First-principles data

Compound & Symmetry & Theory & Remark & Result \\
\hline
tetragonal Ag$_9$Zn$_2$Al & P4/mmm, #123 & r2SCAN meta-GGA & - & L* 91; colour parameter a* -2; CIELAB b* (+ yellow, − blue) 4; C* (CIELAB color) 4 \\
HfPd4Zn2Sn & P4/mmm & r2SCAN meta-GGA & - & N(E$_F$) including spin-orbit coupling 0.45 per eV per atom \\
Ba2PtGa3 & Pmm2 & r2SCAN meta-GGA & metallic, and in good metals electrons carry most of the heat & K/μ 2.29; longitudinal speed of sound 3.35 km s⁻¹; transverse sound velocity 1.76 km s⁻¹; average elastic wave velocity v$_m$ 1.97 km s⁻¹; Debye temperature 194 K; κ$_L$,min 0.42 W/m-K \\
tetragonal SnTe$_2$ & I$\bar{4}$2d, #122 & HSE06+D3 & - & net magnetization 0.00 μ_B/atom \\